DFT results

| formula | symmetry | functional | result |
|---|---|---|---|
| PdO(OH) | P21 | HSE06 | unit-cell volume (Z = 2) 70.80 Å³ |
| In3Ga2Sb2As3 | Cm | r2SCAN | unit-cell volume 571.5 Å³; number of formula units Z 2; volume per atom 28.57 Å³ |
| Sr3PdIn | C2/m, monoclinic | r2SCAN | unit-cell volume (Z = 4) 718.8 Å³ |
| WNiP2 | P63/mmc, hexagonal | r²SCAN+rVV10 | unit-cell volume (Z = 2) 106.6 Å³ |
| stannic selenide (SnSe2) | Fd-3m, cubic | SevenNet-l3i5 (machine-learned potential) | unit-cell volume (Z = 16) 1366 Å³ |
| Gd3CuAg2O6 | C2/m, monoclinic | PBEsol | unit-cell volume (Z = 2) 395.1 Å³; volume per atom 16.46 Å³ |
| RbKMgF4 | R3m | PBE0 | unit-cell volume (hexagonal axes, 21 atoms) 424.8 Å³ |
| CaCo2O4 | Fd-3m, cubic | WC | unit-cell volume 595.0 Å³; number of formula units Z 8; volume per atom 10.63 Å³ |